At the DFT-r2SCAN level, the (0 0 1) surface of tetragonal MgCdGe2P4 (space group No. 82) (outermost layer half a plane of P, subsurface CdGe, from the bulk band edges) shows a surface electron affinity of 3.9 eV.
At the DFT-r2SCAN level, the (1 0 0) surface of tetragonal strontium zinc silicate (space group No. 113) (outermost layer O, subsurface Sr, from the bulk band edges) shows a surface electron affinity of 2.4 eV.
According to DFT-HSE06, a sheet of CuGeO3 has an electron affinity of 4.6 eV.
According to HISS+SOC, the (1 0 0) surface of orthorhombic FrCuO (francium copper oxide) (space group No. 63) (12.2 Å film) has a surface electron affinity of 1.3 eV.
According to DFT-HSE06, the (0 1 0) surface of orthorhombic tellurium dioxide (space group No. 46) (outermost layer O, subsurface TeO2, from the bulk band edges) has a surface electron affinity of 3.7 eV.
According to DFT-HSE06, the (1 1 -2) surface of monoclinic Ba3SrCa2Te6 (barium strontium calcium telluride) (space group No. 12) (outermost layer Ba3SrCa2Te6, subsurface Ba3SrCa2Te6, from the bulk band edges) has a surface electron affinity of 2.5 eV.
According to DFT-HSE06, the (0 1 0) surface of monoclinic In2Ga3P4As (space group No. 8) (8.0 Å film) has a surface electron affinity of 3.8 eV.
At the DFT-r2SCAN level, the (1 0 1) surface of chalcopyrite zinc germanium arsenide (outermost layer half a plane of As, subsurface Zn, As and Ge, from the bulk band edges) shows a surface electron affinity of 4.1 eV. Experiment gives ZnGeAs2 (chalcopyrite, I-42d) a surface electron affinity of 4.2 eV.
According to DFT-r2SCAN, the (1 1 0) surface of tetragonal Cu2BeSnSe4 (copper beryllium tin selenide) (space group No. 82) (outermost layer Se, subsurface CuSn, from the bulk band edges) has a surface electron affinity of 4.8 eV.
According to DFT-r2SCAN, the (230) surface of Cu2ZnSiS4 (space group Pmn21) (ending in half a plane of Cu2ZnSiS4 over Cu2ZnSiS4, from the bulk band edges) has a surface electron affinity of 3.4 eV.
According to DFT-HSE06, the (2 1 0) surface of cubic ordered Mg0.25Cd0.75O (space group No. 215) (outermost layer half a plane of Cd, subsurface O, Mg (out of MgCd) and O, from the bulk band edges) has a surface electron affinity of 4.2 eV.
According to vdW-DF2, the (100) surface of BaRuIrGe2 (space group I-4m2) (8.5 Å film) has a surface electron affinity of 3.6 eV.
According to DFT-HSE06, the (1 0 1) surface of tetragonal Sr3Cu2Sc2O5S2 (space group No. 139) (outermost layer half a plane of Sr, subsurface O, from the bulk band edges) has a surface electron affinity of 0.6 eV.
At the DFT-HSE06 level, the (1 1 0) surface of cubic intermetallic TiAuIn (space group No. 216) (outermost layer TiAuIn, subsurface TiAuIn, from the bulk band edges) shows a surface electron affinity of 4.0 eV.
According to DFT-r2SCAN, the (10-12) surface of hexagonal scandium oxysulfide (space group No. 194) (outermost layer Sc, subsurface O, from the bulk band edges) has a surface electron affinity of 1.9 eV.
At the DFT-HSE06 level, the (1 1 0) surface of monoclinic AgPtTeO6 (space group No. 15) (outermost layer PtO (out of PtTeO2), subsurface half a plane of O, half a plane of O, TeO (out of PtTeO2) and O, from the bulk band edges) shows a surface electron affinity of 5.3 eV.
At the r²SCAN+rVV10 level, the (10-14) surface of rhombohedral KErTe2 (potassium erbium telluride) (space group No. 166) (outermost layer Te, subsurface KEr, from the bulk band edges) (remark: 4f levels left out) shows a surface electron affinity of 3.1 eV.
At the r²SCAN+rVV10 level, the (0 0 1) surface of orthorhombic InGaAlSb3 (indium gallium aluminum antimonide) (space group No. 44) (outermost layer In, subsurface Sb and Al, from the bulk band edges) shows a surface electron affinity of 3.5 eV.
At the r²SCAN+rVV10 level, the (0 0 1) surface of orthorhombic Ba3BPS7 (space group No. 62) (outermost layer 2 S, subsurface P, from the bulk band edges) shows a surface electron affinity of 3.3 eV.
At the DFT-r2SCAN level, the (001) surface of Ge7Si9 (space group Pm) (ending in 4 Ge over 4 Si, from the bulk band edges) shows a surface electron affinity of 4.3 eV.
At the DFT-HSE06 level, the (1 0 1) surface of tetragonal Be2SnGeP4 (space group No. 82) (outermost layer Be, subsurface P, from the bulk band edges) shows a surface electron affinity of 3.9 eV.
According to r²SCAN+D3(BJ), a 2D sheet of monoclinic ordered GaTe0.25S0.75 (space group No. 8) (2 layers) (remark: doubtful) has a surface electron affinity of 3.5 eV.
At the r²SCAN+D3(BJ)-ATM level, the (1 0 0) surface of monoclinic BaAgBiS3 (barium silver bismuth sulfide) (space group No. 11) (8.2 Å film) shows a surface electron affinity of 4.7 eV.
At the DFT-r2SCAN level, the (0001) surface of rhombohedral AlP3 (aluminum phosphide) (space group No. 166) (9.1 Å film) shows a surface electron affinity of 5.1 eV.